| Crystal | Symmetry | Theory | Result |
|---|---|---|---|
| MgZn₂P₂ | #142 | HSEsol | cell volume (160 atoms) 3046 Å³ |
| CsGdZnTe₃ | #63 | PBE+D3 | cell volume (24 atoms) 848.6 Å³ |